Calculated properties

r²SCAN predicts that rutile-type RhO2 (remark: the magnetic order is undecided) has a magnetization M of 0.24 Bohr magnetons per atom.
PBEsol+DMFT predicts that NbWC2 (Pmm2) (3 + 3 superlattice) has a calculated VBM–CBM gap of 0.00 eV.
GGA-PBE gives YInO3 (P63cm) a static dielectric constant of 14.2. In the lab, YInO3 (P63cm) shows a static permittivity of 10 (hexagonal, 298 K, impedance analysis).
r²SCAN + spin-orbit coupling gives PbHfBr6 (C2/m) a magnitude of the valence-band spin splitting of 0.00 meV, a linear-in-k valence-band spin-splitting parameter of 0.00 eV Å, a conduction-band spin splitting of 0.00 meV and a k-linear conduction-band spin-splitting coefficient of 0.00 eV Å.
r²SCAN+rVV10 predicts that amorphous Si–B–C (35 at.% Si, 30 at.% B and 35 at.% C, mass density 2.308 g cm⁻³) (remark: a learned potential made the glass) has an optical relative permittivity ε_opt of 11.3 and a total static dielectric constant of 15.7.
r²SCAN gives a silicon-site vacancy adjacent to hydrogen at an interstitial site in sinoite (Si2N2O) (remark: v_Si–H_i(-3) may not be converged; the host may rearrange around v_Si(-2); v_Si can rearrange into a lower defect) a pairing energy ((V_Si-H_i)^{3-} formed from V_Si^{2-} + H_i^{-}, energy cost of separating the pair) of 4.72 eV.
r²SCAN+rVV10 predicts that CaBi2Te4 (R-3m) (at 300 K) has a heat-carrier mean free path (median) of 28 nm, a median speed of heat-carrying phonons of 1.3 km s⁻¹ and a thermal-conductivity-weighted median phonon lifetime of 21 ps.
r²SCAN+rVV10 gives NaTlLaCl5 (C2/c) an average Bader volume of Na of 10.1 Å^3, an average Bader volume of Tl of 33.9 Å^3, an average Bader volume of La of 20.8 Å^3 and an average Bader volume of Cl of 36.5 Å^3.
r²SCAN+D3(BJ)+SOC predicts that HfZr2Rh6Ga3 (Immm) (at 7.5 GPa) has a DOS within ~0.4 eV of E_F of 0.276 states/eV per atom.
r²SCAN with HSE06 band edges predicts that a zinc-site vacancy in Zn2SeS (P-4m2) (in the growth that favours it most) has an energy of defect formation with the Fermi level at the gap centre of 1.17 eV.
Boltzmann equation in r²SCAN gives DyPaO4 (I4_1/amd) (temperature: 300) a direction-averaged lattice contribution to the thermal conductivity at room temperature from Boltzmann transport theory at the r2SCAN level of 9.93 W/m-K, a smallest eigenvalue of the κ_L tensor at room temperature (r2SCAN-BTE) of 9.86 W/m-K, a max-to-min anisotropy ratio of the phonon thermal conductivity at room temperature from r²SCAN BTE calculations of 1.02, a mode-averaged phonon linewidth normalized by frequency at room temperature with the r2SCAN meta-GGA of 2.5 % and an off-diagonal share of the lattice thermal conductivity at room temperature from r2SCAN Boltzmann transport of 8.00 %.
r²SCAN predicts that NaAgGa2S4 (I-4) has a zz component of the S electric-field-gradient tensor in its principal axis system of -10.6 ×10²¹ V/m², a sulfur electric field gradient (EFG) asymmetry parameter of 0.73, an absolute value of eQV_zz/h at the sulfur nucleus of 17.9 MHz and a highest ν_NQR(S) of 9.69 MHz.
r²SCAN with HSE06 band edges predicts that lithium at an interstitial site in MoO3 (Pna2_1) has a charge-state transition level (+/0) referenced to the VBM of 3.06 eV and a charge-state transition level (+/0) under the CBM of 0.02 eV.
r²SCAN+rVV10 gives SrN2 (I4/mmm) a mass density of 4.21 g cm⁻³, an energy above the convex hull of competing phases of -204 meV per atom, an atomization energy per atom of 4.58 eV/atom and a D(E_F) of 0.06 per eV per atom.
optB88-vdW gives Sn4GeTe5 (R-3m) a volume of 33.0 Å³/atom.
r²SCAN and r²SCAN+rVV10 gives SeS2 (C2) (remark: signs depend on the cell's orientation) a purely electronic Pockels coefficient r22 of 12.3 pm/V, a purely electronic Pockels coefficient r12 of -8.17 pm/V, a purely electronic Pockels coefficient r61 of -6.80 pm/V, a purely electronic Pockels coefficient r43 of 1.16 pm/V, a purely electronic Pockels coefficient r63 of 0.42 pm/V and a purely electronic Pockels coefficient r32 of 0.69 pm/V.
r²SCAN predicts that Pb2TiNbO6 (P4/mmm) has a lattice parameter along the a axis of 4.002 Å, a unit cell dimension c of 7.999 Å, a mass density of 8.443 g cm⁻³, an average nearest-neighbor distance ⟨d_NN⟩ of 2.140 Å, a distance from niobium to the closest atom in its first coordination shell of 2.001 Å and a longest Nb bond length in the first coordination shell of 2.018 Å.
r²SCAN predicts that Ti4CuSnC2 (P-6m2) has a R(450 nm) of 47 %, a R(550 nm) of 46 %, a R(633 nm) of 49 % and a R(650 nm) of 48 %.
r²SCAN gives FeSiP6 (C2/m) a R(450 nm) of 47 %, a R(550 nm) of 45 %, a R(633 nm) of 45 % and a R(650 nm) of 45 %.
BLYP gives NbNi2 (I4/mmm) a lowest zone-center optical phonon frequency (negative if imaginary) of 127.9 cm^-1.
r²SCAN+U gives NiSnF4 (P-1) a modulus of the Ni atomic spin moment with SO coupling of 1.75 μ_B.
r²SCAN+U+rVV10 gives TlRhVCl6 (P312) a μ_0M of 0.15 T.
r²SCAN+rVV10 predicts that YScSe3 (R3) has a CBM effective mass of 1.50 m₀.
MACE-MPA-0 (machine-learned potential) predicts that Hf4NbMoC6 (C2/m) has a polycrystalline shear modulus in the Voigt-Reuss-Hill approximation of 193.7 GPa, a Hill-averaged Young's modulus of 479.5 GPa, a highest Γ-point phonon frequency of the simulation cell of 682.4 cm^-1, an isotropic Poisson ratio (VRH) of 0.238, a polycrystalline longitudinal sound velocity of 7.063 km s⁻¹ and a polycrystalline transverse sound velocity of 4.144 km s⁻¹.